We ran r2SCAN on a (01-12)-oriented surface of Sn4Ba3Ge2 (P-3m1, trigonal) and found that its surface formation energy is 0.57 J/m^2. We ran r2SCAN on Na2MnTiSe4 (P2/m) and found that its μ_0M is 0.34 T and its Fermi-level spin polarization is 100 %. We ran r2SCAN on RhLa2Ge (Amm2, orthorhombic) and found that its imaginary dielectric function ε_2 (interband only) at 3 eV is 13 and its imaginary dielectric function ε_2 (interband only) at 5 eV is 8.4. When AcLiFr2Cl6 (Fm-3m, cubic) is calculated with r2SCAN+rVV10, the m_e* is 0.36 m0. When RhRb2Cl6 (Fm-3m, cubic) is calculated with r2SCAN+rVV10, the minimum rhodium–chlorine bond distance d_min is 2.32 Å and the minimum rubidium–chlorine bond distance d_min is 3.45 Å. We ran r2SCAN on CrMo2W (F-43m, cubic) and found that its minimum Mo–Mo interatomic distance is 2.67 Å, its minimum tungsten–chromium bond distance d_min is 2.67 Å and its minimum tungsten–molybdenum bond distance d_min is 2.67 Å. When HoNi2RuB2 (Cmmm) is calculated with PBEsol (remark: 4f levels left out), the calculated band-gap energy is 0.00 eV. When AlIn4PN4 (Imm2, orthorhombic) is calculated with HSE06, the calculated band-gap energy is 0.15 eV. When GaNi2Hf2 (P4/mbm, tetragonal) is calculated with r2SCAN, the average Bader volume per Hf atom is 13.7 Å³, the average Bader volume per Ni atom is 16.1 Å³ and the average Bader volume per Ga atom is 18.6 Å³. When Sr3PbNiO6 (R-3c) is calculated with r2SCAN+U, the zz component of the Ni electric-field-gradient tensor in its principal axis system is 0.82 ×10²¹ V/m², the EFG asymmetry (Ni) is 0.00, the size of the Ni NMR quadrupolar coupling C_Q is 3.20 MHz, the maximum nickel nuclear quadrupole resonance (NQR) frequency is 1.60 MHz, the zz component of the O electric-field-gradient tensor in its principal axis system is 6.91 ×10²¹ V/m² and the EFG asymmetry (O) is 0.47. We ran r2SCAN on Cu2Mn (P-3m1, trigonal) and found that its compression modulus is 124 GPa. We ran PBEsol on ordered Zr1.75Ti0.25Co (P1, triclinic) (middle dopant pair) and found that its electronic DOS in a window of about ±0.4 eV centered on the Fermi energy is 1.195 states/eV per atom and its binding energy E_b of the defect pair (negative for attraction) is -0.035 eV. We ran evGW0@PBEsol on NbAlO4 (F-43m, cubic) and found that its calculated minimum direct band gap is 7.633 eV. We ran r2SCAN on orthorhombic Nd2S3 and found that its modulus of rigidity is 38.8 GPa, its elastic modulus is 100 GPa, its Poisson's ratio σ is 0.29, its crystallographic density D_x is 5.35 g/cm^3, its bulk modulus of elasticity is 79.6 GPa and its A_U is 0.16. When Nd2S3 (Pnma) is measured, the density is 5.52 g/cm³ (orthorhombic). When a (111)-oriented surface of VCs8As14O3F (P1, triclinic) is calculated with r2SCAN+rVV10 (remark: perhaps lowered by a distortion), the surface formation energy is 0.19 J/m^2. When Ag4CuY5 (P4/mmm, tetragonal) is calculated with r2SCAN, the ħω_p (intraband, unscreened) is 4.71 eV, the lowest principal unscreened plasma frequency is 4.38 eV, the energy of the lowest plasmon mode is 11.51 eV, the plasmonic figure of merit −ε′/ε″ at 633 nm is 0.59, the solar absorptance α_s (opaque) is 38 % and the T_lum (film thickness 10 nm) is 53 %. We ran r2SCAN on the (211) surface of TaNb6Ga (Pm-3) and found that its surface formation energy is 2.43 J/m^2. When PtCs2Cl2Br2 (Pmm2, orthorhombic) is calculated with HSE06, the lowest Γ-point phonon frequency excluding acoustic modes (imaginary reported as negative) is 46.61 cm⁻¹. When LaNi5P3 (Cmcm) is calculated with r2SCAN, the average Bader volume per La atom is 20.0 Å³, the average Bader volume per Ni atom is 11.0 Å³ and the average Bader volume per P atom is 15.2 Å³. When NiPt2Ta (I4/mmm, tetragonal) is calculated with HSE06, the compression modulus is 280 GPa. When Ti3Mn2Fe (P4/mmm) (+1.5% biaxial strain in the (001) plane) is calculated with r2SCAN (remark: doubtful), the lowest Γ-point phonon frequency excluding acoustic modes (imaginary reported as negative) is -32.66 cm⁻¹. We ran r2SCAN on Al3V2Ti4C3 (C2/c, monoclinic) and found that its ħω_p (intraband, unscreened) is 2.62 eV, its lowest principal unscreened plasma frequency is 2.40 eV, its energy of the lowest plasmon mode is 17.45 eV, its solar absorptance α_s (opaque) is 49 %, its T_lum (film thickness 10 nm) is 27 % and its width of the hyperbolic frequency range is 0.00 eV. When Al2GaInSb4 (P222, orthorhombic) (sheared by +1.12% between the [010] and [100] axes) is calculated with r2SCAN-L, the calculated band-gap energy is 0.00 eV. We ran r2SCAN on Zn2Sr2Sb2O (P63/mmc, hexagonal) and found that its minimum zinc–oxygen bond distance d_min is 2.01 Å, its minimum strontium–oxygen bond distance d_min is 2.57 Å, its minimum zinc–antimony bond distance d_min is 2.68 Å and its minimum strontium–antimony bond distance d_min is 3.36 Å.